Simulation summary

- PaIn3Pb2Te6 in C2/m, no. 12: r2SCAN shifted to the HSE06 gap with spin–orbit coupling computed absorption onset energy minus bandgap 0.42 eV, direct absorption edge (α = 10 μm⁻¹) 1.48 eV, direct absorption coefficient at 589 nm 29 per μm, limiting efficiency of a 0.5-micrometre-thick solar cell based on the direct absorption spectrum 19.6 %
- Nd3MoO7 in P212121: r2SCAN+U shifted to the HSE06 gap (remark: 4f levels left out) computed absorption onset energy minus bandgap 0.18 eV, direct absorption edge (α = 10 μm⁻¹) 3.48 eV, direct absorption coefficient at 589 nm 0.00 per μm, limiting efficiency of a 0.5-micrometre-thick solar cell based on the direct absorption spectrum 10.1 %
- PaP2S6 in P42/m, no. 84: r2SCAN+rVV10 shifted to the HSE06 gap computed absorption onset energy minus bandgap 0.00 eV, direct absorption edge (α = 10 μm⁻¹) 4.38 eV, direct absorption coefficient at 589 nm 0.00 per μm, limiting efficiency of a 0.5-micrometre-thick solar cell based on the direct absorption spectrum 12.2 %
- NpHBr6 in C2/m: r2SCAN+rVV10 shifted to the HSE06 gap computed absorption onset energy minus bandgap 0.07 eV, direct absorption coefficient at 589 nm 4.6 per μm, limiting efficiency of a 0.5-micrometre-thick solar cell based on the direct absorption spectrum 26.4 %
- PuZnBaO5 in C2/c, no. 15: r2SCAN shifted to the HSE06 gap computed absorption onset energy minus bandgap 0.00 eV, direct absorption edge (α = 10 μm⁻¹) 2.55 eV, direct absorption coefficient at 589 nm 0.00 per μm, limiting efficiency of a 0.5-micrometre-thick solar cell based on the direct absorption spectrum 11.4 %
- KAg2VBr6 in P1: r2SCAN+U+rVV10 shifted to the HSE06 gap computed absorption onset energy minus bandgap 0.09 eV, direct absorption edge (α = 10 μm⁻¹) 1.88 eV, direct absorption coefficient at 589 nm 4.8 per μm, limiting efficiency of a 0.5-micrometre-thick solar cell based on the direct absorption spectrum 25.0 %
- MnGeOSe in P21/c, no. 14: r2SCAN shifted to the HSE06 gap computed absorption onset energy minus bandgap 0.18 eV, direct absorption edge (α = 10 μm⁻¹) 2.58 eV, direct absorption coefficient at 589 nm 0.048 per μm, limiting efficiency of a 0.5-micrometre-thick solar cell based on the direct absorption spectrum 17.1 %
- PtRb3O2 in Pnnm, no. 58: r2SCAN+rVV10 shifted to the HSE06 gap computed absorption onset energy minus bandgap 0.06 eV, direct absorption edge (α = 10 μm⁻¹) 1.80 eV, direct absorption coefficient at 589 nm 0.78 per μm, limiting efficiency of a 0.5-micrometre-thick solar cell based on the direct absorption spectrum 10.0 %
- Ac2AsH2I in P-3m1, no. 164: r2SCAN shifted to the HSE06 gap computed absorption onset energy minus bandgap 0.34 eV, direct absorption edge (α = 10 μm⁻¹) 2.63 eV, direct absorption coefficient at 589 nm 0.00 per μm, limiting efficiency of a 0.5-micrometre-thick solar cell based on the direct absorption spectrum 11.0 %
- Np2AcK3S6 in C2/m, no. 12: r2SCAN+rVV10 shifted to the HSE06 gap computed absorption onset energy minus bandgap 0.27 eV, direct absorption edge (α = 10 μm⁻¹) 2.35 eV, direct absorption coefficient at 589 nm 6.1 per μm, limiting efficiency of a 0.5-micrometre-thick solar cell based on the direct absorption spectrum 19.3 %
- Pt4CaP6 in C2/c, no. 15: r2SCAN shifted to the HSE06 gap computed absorption onset energy minus bandgap 0.33 eV, direct absorption edge (α = 10 μm⁻¹) 1.67 eV, direct absorption coefficient at 589 nm 21 per μm, limiting efficiency of a 0.5-micrometre-thick solar cell based on the direct absorption spectrum 16.5 %
- PuPm2Sr3N6 in C2/m, no. 12: r2SCAN shifted to the HSE06 gap (remark: 4f levels left out) computed absorption onset energy minus bandgap 0.25 eV, direct absorption edge (α = 10 μm⁻¹) 1.67 eV, direct absorption coefficient at 589 nm 4.6 per μm, limiting efficiency of a 0.5-micrometre-thick solar cell based on the direct absorption spectrum 24.9 %
- Cu2CdO4 in I41/a: r2SCAN shifted to the HSE06 gap computed absorption onset energy minus bandgap 0.32 eV, direct absorption edge (α = 10 μm⁻¹) 2.59 eV, direct absorption coefficient at 589 nm 1.9 per μm, limiting efficiency of a 0.5-micrometre-thick solar cell based on the direct absorption spectrum 20.1 %
- FeCaPoO6 in P-31c, no. 163: r2SCAN+U shifted to the HSE06 gap computed absorption onset energy minus bandgap 0.13 eV, direct absorption coefficient at 589 nm 4.7 per μm, limiting efficiency of a 0.5-micrometre-thick solar cell based on the direct absorption spectrum 16.6 %
- PuLa2Ca3N6 in C2/m, no. 12: r2SCAN shifted to the HSE06 gap computed absorption onset energy minus bandgap 0.02 eV, direct absorption edge (α = 10 μm⁻¹) 2.37 eV, direct absorption coefficient at 589 nm 7.9 per μm, limiting efficiency of a 0.5-micrometre-thick solar cell based on the direct absorption spectrum 28.0 %
- Mo2PaZnO8 in I-4, no. 82: r2SCAN+U shifted to the HSE06 gap computed absorption onset energy minus bandgap 0.31 eV, direct absorption edge (α = 10 μm⁻¹) 2.76 eV, direct absorption coefficient at 589 nm 4.0 per μm, limiting efficiency of a 0.5-micrometre-thick solar cell based on the direct absorption spectrum 21.7 %
- Sr3SF3 in R-3: r2SCAN shifted to the HSE06 gap computed absorption onset energy minus bandgap 0.27 eV, direct absorption edge (α = 10 μm⁻¹) 1.81 eV, limiting efficiency of a 0.5-micrometre-thick solar cell based on the direct absorption spectrum 21.9 %
- Dy3CeK3Se8 in R-3m, no. 166: r2SCAN+rVV10 shifted to the HSE06 gap (remark: 4f levels left out) computed absorption onset energy minus bandgap 0.42 eV, direct absorption edge (α = 10 μm⁻¹) 2.58 eV, direct absorption coefficient at 589 nm 0.089 per μm, limiting efficiency of a 0.5-micrometre-thick solar cell based on the direct absorption spectrum 13.6 %
- Cs4PoO5 in I4, no. 79: r2SCAN shifted to the HSE06 gap computed absorption onset energy minus bandgap 0.30 eV, direct absorption edge (α = 10 μm⁻¹) 3.46 eV, direct absorption coefficient at 589 nm 0.00 per μm, limiting efficiency of a 0.5-micrometre-thick solar cell based on the direct absorption spectrum 4.0 %
- Mn2LiF6 in C2, no. 5: r2SCAN+U shifted to the HSE06 gap computed absorption onset energy minus bandgap 0.20 eV, direct absorption edge (α = 10 μm⁻¹) 2.69 eV, direct absorption coefficient at 589 nm 0.00 per μm, limiting efficiency of a 0.5-micrometre-thick solar cell based on the direct absorption spectrum 5.3 %
- IrYbF7 in P21, no. 4: r2SCAN shifted to the HSE06 gap computed absorption onset energy minus bandgap 0.00 eV, direct absorption edge (α = 10 μm⁻¹) 2.19 eV, direct absorption coefficient at 589 nm 0.00 per μm, limiting efficiency of a 0.5-micrometre-thick solar cell based on the direct absorption spectrum 16.8 %
- BiAg3O3 in I41, no. 80: r2SCAN shifted to the HSE06 gap computed absorption onset energy minus bandgap 0.08 eV, direct absorption edge (α = 10 μm⁻¹) 3.14 eV, direct absorption coefficient at 589 nm 0.00 per μm, limiting efficiency of a 0.5-micrometre-thick solar cell based on the direct absorption spectrum 8.5 %
- In2SBr in C2/m, no. 12: r2SCAN+rVV10 shifted to the HSE06 gap computed absorption onset energy minus bandgap 0.15 eV, direct absorption edge (α = 10 μm⁻¹) 2.64 eV, direct absorption coefficient at 589 nm 4.4 per μm, limiting efficiency of a 0.5-micrometre-thick solar cell based on the direct absorption spectrum 21.6 %
- Li3Sc3TiSe8 in R-3m: r2SCAN shifted to the HSE06 gap computed absorption onset energy minus bandgap 0.04 eV, direct absorption edge (α = 10 μm⁻¹) 2.20 eV, direct absorption coefficient at 589 nm 8.8 per μm, limiting efficiency of a 0.5-micrometre-thick solar cell based on the direct absorption spectrum 32.1 %
- PaY3K3S8 in R-3m, no. 166: r2SCAN+rVV10 shifted to the HSE06 gap computed absorption onset energy minus bandgap 0.20 eV, direct absorption edge (α = 10 μm⁻¹) 4.68 eV, direct absorption coefficient at 589 nm 3.1 per μm, limiting efficiency of a 0.5-micrometre-thick solar cell based on the direct absorption spectrum 16.4 %
- Bi4Al2Sr3 in C2/c, no. 15: r2SCAN shifted to the HSE06 gap with spin–orbit coupling computed absorption onset energy minus bandgap 0.02 eV, direct absorption edge (α = 10 μm⁻¹) 1.50 eV, direct absorption coefficient at 589 nm 33 per μm, limiting efficiency of a 0.5-micrometre-thick solar cell based on the direct absorption spectrum 1.7 %
- Cs5AsSe4F2 in Amm2, no. 38: r2SCAN+rVV10 shifted to the HSE06 gap computed absorption onset energy minus bandgap 0.40 eV, direct absorption edge (α = 10 μm⁻¹) 3.33 eV, direct absorption coefficient at 589 nm 0.00 per μm, limiting efficiency of a 0.5-micrometre-thick solar cell based on the direct absorption spectrum 7.3 %
- NpAgTlCl6 in P-31c, no. 163: r2SCAN+rVV10 shifted to the HSE06 gap computed absorption onset energy minus bandgap 0.07 eV, direct absorption edge (α = 10 μm⁻¹) 3.84 eV, direct absorption coefficient at 589 nm 0.00 per μm, limiting efficiency of a 0.5-micrometre-thick solar cell based on the direct absorption spectrum 8.9 %
- Ca3Sr3As4P2 in P-62m, no. 189: r2SCAN+rVV10 shifted to the HSE06 gap computed absorption onset energy minus bandgap 1.22 eV, direct absorption edge (α = 10 μm⁻¹) 2.47 eV, direct absorption coefficient at 589 nm 2.2 per μm, limiting efficiency of a 0.5-micrometre-thick solar cell based on the direct absorption spectrum 6.7 %
- Li3V5O10 in P-1: r2SCAN+U shifted to the HSE06 gap computed absorption onset energy minus bandgap 0.09 eV, direct absorption edge (α = 10 μm⁻¹) 2.69 eV, direct absorption coefficient at 589 nm 0.00 per μm, limiting efficiency of a 0.5-micrometre-thick solar cell based on the direct absorption spectrum 13.1 %
- AgYTe2 in R-3m, no. 166: r2SCAN shifted to the HSE06 gap with spin–orbit coupling computed absorption onset energy minus bandgap 0.90 eV, direct absorption edge (α = 10 μm⁻¹) 2.69 eV, direct absorption coefficient at 589 nm 0.097 per μm, limiting efficiency of a 0.5-micrometre-thick solar cell based on the direct absorption spectrum 9.6 %
- K2NaLuP2 in Ibam: r2SCAN+rVV10 shifted to the HSE06 gap computed absorption onset energy minus bandgap 0.58 eV, direct absorption edge (α = 10 μm⁻¹) 3.09 eV, direct absorption coefficient at 589 nm 0.00 per μm, limiting efficiency of a 0.5-micrometre-thick solar cell based on the direct absorption spectrum 8.0 %